Formula  Space group  System  Theory  Result
C₁₀H₁₄N₈O₅  Pmmn, orthorhombic  -  r²SCAN+rVV10  theoretical VBM–CBM gap 5.19 eV
Cd2Be2S3Se  R3m  -1.5% uniaxial strain along [1-100]  SOGGA11  V/N 20.7 Å^3/atom